[r2SCAN] Hf2As4O13 (space group P21): volume of the unit cell (Z = 2) = 602.7 Å³, volume per atom = 15.86 Å³
[HSE06+D3] Cd3IBr5 (space group Cm): volume of the unit cell = 528.7 Å³, number of atoms in the cell = 18, volume per atom = 29.37 Å³
[rVV10] CSe₂ (space group Cmce, orthorhombic) (remark: doubtful: two programs disagree under rVV10): volume of the unit cell (Z = 4) = 334.4 Å³, volume per atom = 27.87 Å³
[r2SCAN] LiGa₂F₅ (lithium gallium fluoride) (space group C2, monoclinic): volume of the unit cell (Z = 2) = 266.9 Å³
[PBEsol] Ni3SeO6 (space group R3): volume of the unit cell (hexagonal axes, Z = 3) = 287.7 Å³, volume per atom = 9.589 Å³
[PBE] intermetallic VNi₁₅Al₄ (space group P4/mmm, tetragonal): volume of the unit cell (Z = 1) = 224.4 Å³
[PBE] CrMnGaC (chromium manganese gallium carbide) (space group R3m, rhombohedral): volume of the unit cell (hexagonal axes) = 135.7 Å³, number of atoms in the cell = 12, volume per atom = 11.31 Å³
[LDA] ordered Si₀.₅Sn₀.₅ (space group P6₃mc, hexagonal): volume of the unit cell = 105.4 Å³, number of atoms in the cell = 4